DFT results

HfO₄Zr [P1̄, no. 2] by r2SCAN meta-GGA → specific heat c at T = 300 K 0.342 J/(g K)
monoclinic FOY [P2₁/c, no. 14] by r2SCAN meta-GGA → specific heat c at T = 300 K 0.505 J/(g K)
InN by r2SCAN meta-GGA → specific heat c at T = 300 K 0.304 J/(g K)
tetragonal Ga₂GeSe [I4̄2d, no. 122] by r2SCAN meta-GGA → specific heat c at T = 300 K 0.325 J/(g K)